Calculated properties

Task: estimate the r²SCAN, quasi-harmonic to first order result for GaAl2V3O12 (C2).
Answer: αV/3 at 300 K (r2SCAN) 13.1 10⁻⁶/K, mean αL (r²SCAN, 300–1000 K) 15.4 10⁻⁶/K, r2SCAN Grüneisen parameter γ at 300 K 0.31 and αV BT (300 K, r²SCAN) 0.56 MPa/K

Q: What does r²SCAN+rVV10, quasi-harmonic to first order give for Ti2Ge (P63/mmc)?
A: The αV/3 at 300 K (r2SCAN) is 9.5 10⁻⁶/K, the mean αL (r²SCAN, 300–1000 K) is 10.2 10⁻⁶/K, the r2SCAN Grüneisen parameter γ at 300 K is 1.59 and the αV BT (300 K, r²SCAN) is 3.90 MPa/K.

Task: estimate the r²SCAN+rVV10, quasi-harmonic to first order result for K2MnSe2 (Ibam).
Answer: αV/3 at 300 K (r2SCAN) 20.9 10⁻⁶/K, r2SCAN Grüneisen parameter γ at 300 K 1.18 and αV BT (300 K, r²SCAN) 1.60 MPa/K